Computed values

formula & symmetry & functional & result \\
\hline
LaB6 & Pm-3m & DFT (r2SCAN) & cell volume V 71.61 Å³; number of formula units Z 1 \\
SnTe$_5$ & No. 10 & DFT (r2SCAN) & volume of the conventional unit cell (6 atoms) 198.6 Å³ \\
Pb$_2$As$_2$S$_3$Po$_2$ & No. 164 & rev-vdW-DF2 & unit cell volume (9 atoms) 240.7 Å³ \\
BaBiCoO$_4$ & No. 2 & r2SCAN+U & cell volume V (Z = 2) 257.9 Å³; volume per atom 18.42 Å³ \\
PbF2 & Fm-3m & DFT (r2SCAN) & cell volume 207.6 Å³; number of atoms in the cell 12 \\
vacancy-ordered double perovskite Cs2SnBr6 & Fm-3m & DFT (r2SCAN) & unit-cell volume (36 atoms) 1326 Å³ \\
FrYO2 & P63/mmc & hybrid DFT (HSE06) & cell volume V 152.7 Å³; number of formula units Z 2 \\
LaIrSi2 & Cmcm & DFT (r2SCAN) & volume of the unit cell (16 atoms) 311.4 Å³ \\
SnGeSe$_2$S$_2$ & No. 10 & PBE+D3(BJ) & unit-cell volume 135.4 Å³; number of formula units Z 1; volume per atom 22.57 Å³ \\
Sc5NiCu4 & P4/mmm & DFT (r2SCAN) & cell volume 166.8 Å³; number of atoms in the cell 10 \\
RaMo$_2$TeO$_9$ & No. 4 & DFT (r2SCAN) & cell volume V (Z = 2) 377.8 Å³ \\
CaCu2GeSe4 & I-4 & MACE-MPA-0 (machine-learned potential) & unit cell volume 402.1 Å³; number of formula units Z 2 \\
In$_4$As$_3$Sb & No. 115 & MS-B86bl & unit cell volume 244.9 Å³; number of formula units Z 1 \\
Ni6InSb & P-6m2 & MACE-MPA-0 (machine-learned potential) & unit-cell volume 103.4 Å³; number of formula units Z 1; volume per atom 12.92 Å³ \\
Li23Mn11SbO36 & C2 & r2SCAN+U & unit cell volume (142 atoms) 1198 Å³ \\
Ga$_3$P$_2$As & No. 156 & DFT (LDA) & cell volume V (Z = 1) 122.1 Å³ \\
B$_2$TeO$_6$ & No. 148 & r2SCAN+rVV10 & unit cell volume (hexagonal axes) 297.3 Å³; number of atoms in the cell 27; volume per atom 11.01 Å³ \\
In$_6$NP$_3$As$_2$ & No. 6 & DFT (r2SCAN) & unit-cell volume (Z = 1) 295.3 Å³; volume per atom 24.61 Å³ \\
Li$_2$CaMgBr$_4$Cl$_2$ & No. 1 & DFT (r2SCAN) & unit cell volume (10 atoms) 247.7 Å³ \\
Pt$_5$ZnSe & No. 123 & DFT (r2SCAN) & volume of the conventional unit cell (7 atoms) 112.4 Å³ \\
SrLa$_3$Al$_2$Ir$_2$O$_{12}$ & No. 1 & DFT (r2SCAN) & volume of the unit cell 234.2 Å³; number of formula units Z 1 \\
BaRh$_2$Sb$_2$ & No. 139 & TM & unit cell volume 240.3 Å³; number of atoms in the cell 10; volume per atom 24.03 Å³ \\
La5NSe4 & P-1 & DFT (r2SCAN) & unit cell volume (20 atoms) 527.2 Å³; volume per atom 26.36 Å³ \\
ScZr$_3$Fe$_2$Ru$_2$Sn$_4$ & No. 6 & DFT (r2SCAN) & unit cell volume (Z = 1) 231.8 Å³; volume per atom 19.32 Å³ \\
BaTe$_4$O$_{12}$ & No. 204 & DFT (r2SCAN) & cell volume V 480.4 Å³; number of formula units Z 2 \\
ZnPb$_4$SSe$_4$ & No. 107 & PET-MAD-S 1.6 (machine-learned potential) & conventional cell volume 553.9 Å³; number of atoms in the cell 20; volume per atom 27.70 Å³ \\
Ca$_3$Pd$_2$In$_9$ & No. 71 & DFT (r2SCAN) & volume of the unit cell (Z = 2) 667.8 Å³ \\
Ti$_3$SnO$_8$ & No. 148 & DFT-PBEsol & cell volume (hexagonal axes, Z = 3) 356.3 Å³ \\
InGa$_5$P$_6$ & No. 156 & DFT-PBEsol & cell volume (Z = 1) 251.0 Å³ \\
K$_3$ScF$_6$ & No. 206 & DFT (r2SCAN) & volume of the unit cell (80 atoms) 1482 Å³ \\
MnCoAlSn & No. 216 & PET-OMat-S (machine-learned potential) & cell volume V 243.0 Å³; number of formula units Z 4; volume per atom 15.18 Å³ \\
CuNi$_2$Se$_4$ & No. 12 & DFT (r2SCAN) & cell volume V (Z = 2) 244.0 Å³; volume per atom 17.43 Å³ \\